| Compound | Symmetry | Functional | Plasma frequency [eV] | Fermi velocity vF (rms) [×10⁵ m/s] | Electrical resistivity times electron MFP [×10⁻¹⁶ Ω m²] | Plasma frequency along the direction where it is lowest [eV] | Largest principal value of ωp [eV] | ρλ along the most favorable axis [×10⁻¹⁶ Ω m²] |
|---|---|---|---|---|---|---|---|---|
| Y2Fe2Ir3B4 | Fmmm | DFT (r2SCAN) | 2.31 | 2.81 | 29.0 | 2.12 | 2.50 | 23.1 |
| Y3P2 | Pnma | DFT (r2SCAN) | 1.55 | 2.10 | 46.4 | 1.14 | 1.96 | 30.4 |